Q: What does HSE06 give for a (100) film of BaPd2Sb2 (about 7 Å thick)?
A: The work function is 3.82 eV.

Task: estimate the r2SCAN result for the (0001) rhombohedral GdNi<sub>3</sub> surface in R-3m, No. 166 (outermost layer Ni, subsurface Gd).
Answer: work function 3.59 eV

Q: What does vdW-DF3-opt2 give for the (110) tetragonal Ta<sub>2</sub>WAl surface in P4/mmm, No. 123 (7.0 Å film)?
A: The work function is 5.05 eV.

Q: What does r2SCAN give for the (012) orthorhombic Mn<sub>3</sub>Fe surface in Pmmm, No. 47?
A: The work function is 4.46 eV.